At the r²SCAN level, AlGa₃O₆ (No. 12) shows a magnetization M of 0.0 μB per atom.
At the r²SCAN level, Re₆Cu₄Te₃S₈ (No. 167) shows a magnetization M of 0.0 μB per atom.
At the r²SCAN level, MoZn2 (P63/mmc) shows a magnetization M of 0.0 μB per atom.
According to MS-PBEl, VZrTiTe₆ (No. 8) (-0.8% biaxial strain in the (001) plane) has a magnetization M of 0.2 μB per atom.
At the r²SCAN level, HgCsF₆ (No. 12) shows a magnetization M of 0.0 μB per atom.
According to r2SCAN+U, nickel(II) tungstate (No. 14) has a magnetization M of 0.0 μB per atom.
At the r²SCAN level, Zn₅AgC₃ (No. 156) shows a magnetization M of 0.0 μB per atom.
At the r²SCAN level, BeCo₂Ti (No. 225) shows a magnetization M of 0.0 μB per atom.
According to HSE06, EuGa2Se4 (Fddd) has a magnetization M of 0.0 μB per atom.
According to AM05, MnNi5Ga4 (P4/mmm) (at 10 GPa) has a magnetization M of 0.4 μB per atom.
At the r2SCAN+rVV10 level, ReTeSe (No. 216) shows a magnetization M of 0.0 μB per atom.
According to r²SCAN, RuNaO₂F₂ (No. 113) has a magnetization M of 0.0 μB per atom.
According to r2SCAN+rVV10, MnIr2Al4 (R-3m) has a magnetization M of 0.5 μB per atom.
According to PBEsol, Bi₂MnSr (No. 119) (at 3 GPa) has a magnetization M of 0.0 μB per atom.
At the r²SCAN level, Cs3LiSi4 (Pnma) shows a magnetization M of 0.0 μB per atom.
According to LAK, Pd₂Ni₃Co (No. 156) (on the lattice of CoNi3Cu2) has a magnetization M of 0.8 μB per atom.
According to r2SCAN+U, MnSi2O5 (C2/c) has a magnetization M of 0.0 μB per atom.
At the r²SCAN level, La2PdIrO6 (Pnma) shows a magnetization M of 0.0 μB per atom.
According to HISS, GaNiPdMn (No. 119) has a magnetization M of 1.2 μB per atom.
According to r²SCAN, Li3TcH7 (P1) has a magnetization M of 0.0 μB per atom.
At the r²SCAN level, Ni₆Fe₃Mn (No. 11) shows a magnetization M of 1.7 μB per atom.
According to r²SCAN, Al₅IrHf (No. 123) has a magnetization M of 0.0 μB per atom.
According to r²SCAN, GaLa₄C (No. 36) has a magnetization M of 0.0 μB per atom.
According to r²SCAN, PdBi₃Ge₂O₁₁ (No. 48) (remark: the magnetic order is undecided) has a magnetization M of 0.0 μB per atom.
At the r2SCAN+U+rVV10 level, VHBr₄ (No. 15) shows a magnetization M of 0.3 μB per atom.
According to r²SCAN, ZnY₃Ge₃ (No. 12) has a magnetization M of 0.1 μB per atom.
At the PBEsol level, a (010)-oriented surface of Cu₂Ag₂TeO₆ (No. 12) (8.8 Å film) (remark: not the ground state) shows a magnetization M of 0.2 μB per atom.
At the AM05 level, Ni2RuTaO6 (R3) shows a magnetization M of 0.1 μB per atom.
In the lab, MnSe2 (P-3m1) shows a saturation moment per atom of 1.3 μB (monolayer, film, approximate, MBE-grown on GaSe-seeded GaAs). According to LDA, 1T-manganese diselenide has a magnetization M of 0.9 μB per atom.
According to r2SCAN+U, NaCoTaO4 (P1) (remark: the magnetic order is undecided) has a magnetization M of 0.0 μB per atom.
At the r²SCAN level, MoW₃Cu₄O₁₆ (No. 1) shows a magnetization M of 0.0 μB per atom.
According to r²SCAN, BaMn2FeH8 (P-3) has a magnetization M of 0.0 μB per atom.